r2SCAN gives NaAsS2 (space group P21/c) a density of 2.84 g/cm³, an energy above competing phases of -40 meV/atom and a cohesive energy of 3.18 eV/atom. Experiment gives it a density of 2.86 g/cm³ (monoclinic, directly measured density). r²SCAN+rVV10 gives FeOCl (iron oxychloride) (space group P4$_{2}$/m) a density of 3.86 g/cm³ and a cohesive energy of 4.47 eV/atom. Measurements on FeOCl (Pmmn) find a density of 3.606 g/cm³ (single crystal, X-ray density). r²SCAN+rVV10 predicts that Cs2Po (space group P4/nmm) has a density of 4.79 g/cm³, an energy above competing phases of 39 meV/atom and a cohesive energy of 2.43 eV/atom. r2SCAN predicts that Pd2CuGa (space group I4/mmm) has a density of 10.50 g/cm³, a cohesive energy of 4.23 eV/atom and a states at Fermi level of 0.234 per eV per atom. r²SCAN+U predicts that CsVO2 (space group I-42d) has a density of 4.74 g/cm³. r²SCAN+rVV10 predicts that HfSeS (space group R$\bar{3}$m) has a density of 6.59 g/cm³ and an energy above competing phases of 10 meV/atom. r2SCAN predicts that Zn$_{2}$Fe(CN)$_{6}$ (space group P$\bar{3}$1m) has a density of 2.99 g/cm³, an energy above competing phases of 242 meV/atom and a cohesive energy of 5.33 eV/atom. Measurements on Zn2Fe(CN)6 (phase not stated) find a density of 1.85 g/cm³ (powder, 298 K). r2SCAN predicts that ThRhSi (space group I41md) has a density of 9.64 g/cm³, an energy above competing phases of 15 meV/atom, a cohesive energy of 6.40 eV/atom and a states at Fermi level of 0.64 per eV per atom.